DFT results

With r2SCAN+rVV10, we obtain for OsSbP [P21/c, no. 14] a ΔE_f of -0.3 eV atom⁻¹.
With DFT-HSE06, we obtain for HfZrSi2O8 [C222] a theoretical band gap E_g of 5.3 eV.
With DFT-r2SCAN, we obtain for Cs2UTiSe6 [P-3m1, no. 164] a theoretical density of 5.11 g cm⁻³, an energy above the lowest-energy combination of other phases of 41 meV atom⁻¹, an atomization energy per atom of 4.04 eV atom⁻¹ and a Fermi-level density of states of 0.32 per eV per atom.
Calculations on BiCrCl6 [P-31c, no. 163] with r2SCAN+rVV10 yield a theoretical density of 3.71 g cm⁻³, an energy above the lowest-energy combination of other phases of 25 meV atom⁻¹ and an atomization energy per atom of 3.15 eV atom⁻¹.
Calculations on Ti2N2S [P63/mmc, no. 194] with DFT-r2SCAN yield a theoretical density of 4.30 g cm⁻³ and an atomization energy per atom of 5.99 eV atom⁻¹.
Calculations on CuSe [Fm-3m] with PBE+D3(BJ) (remark: doubtful) yield a relative energy vs. the P63/mmc polymorph of -7.92 meV atom⁻¹.
Calculations on Y2S [P4/nmm, no. 129] with DFT-r2SCAN yield an atomic volume of 26 A^3/atom.
Calculations on Cu2O [Pn-3m, no. 224] with PET-OMat-S (machine-learned potential) yield a lowest optical-branch frequency at the BZ center (negative for an imaginary mode) of 43.53 cm-1.
Calculations on Ir2Pt7B [R3m, no. 160] with DFT (LDA) yield a TD-DFT reflectivity R at λ = 58.4 nm of 30.1 %, a TD-DFT reflectivity R at λ = 30.4 nm of 3.18 %, an attenuation length at a wavelength of 58.4 nm from time-dependent DFT of 3.9 nm and an attenuation length at a wavelength of 30.4 nm from time-dependent DFT of 10.3 nm.
Calculations on MgIn2S4 [Imma] with DFT-r2SCAN yield a theoretical density of 4.07 g cm⁻³, an energy above the lowest-energy combination of other phases of -7 meV atom⁻¹ and an atomization energy per atom of 3.66 eV atom⁻¹. Measurements on MgIn2S4 (spinel, Fd-3m) find a density of 4.132 g/cm³ (X-ray density).
With DFT-r2SCAN, we obtain for CaHgO2 [R-3m] a m_h* along the heaviest direction of 2.39 m₀, a vertical energy spacing from the valence band edge to the next band below of 0.00 eV, a smallest vertical gap to the next band up among states near the conduction band edge of 3.66 eV, a smallest separation ΔE_min to the next band for near-edge hole states of 0.00 eV, a splitting between the spin-up and spin-down conduction band minima of 0.00 eV and an abs(E_v↑ − E_v↓) of 0.00 eV.
Calculations on Li2FeVO4 [Pm] with DFT-r2SCAN yield a net spin moment of 0.0 μ_B/atom.
With DFT-r2SCAN, we obtain for BC6 [R-3m, no. 166] an elastic shear modulus of 351 GPa and a Young's modulus of elasticity of 811 GPa.
Calculations on Mg2AuAg [Fm-3m, no. 225] ((111) in-plane biaxial strain of +1.5%) with DFT-PBE yield a density of states N(E) averaged over approximately E_F ± 0.2 eV of 0.281 states/eV per atom, a mean carrier speed at the Fermi energy of 12.41 10⁵ m/s and a ⟨σ_∥⟩ (tension positive) of 2.095 GPa.
Calculations on the (02-21) surface of Ni3B12S8 [R-3m, no. 166] (without spin polarization) with DFT-r2SCAN yield a surface formation energy of 1.2 J/m².
With DFT-r2SCAN, we obtain for Eu2PtN2 [I4/mmm, no. 139] a theoretical density of 10.69 g cm⁻³, an energy above the lowest-energy combination of other phases of -82 meV atom⁻¹, an atomization energy per atom of 5.00 eV atom⁻¹ and a Fermi-level density of states of 0.75 per eV per atom.